Simulation summary

r2SCAN predicts that a-In₂Zn₂O₅/GaN (remark: a learned potential made the glass) has an insulator density of 6.184 g/cm³ and an insulator's optical permittivity of 4.580.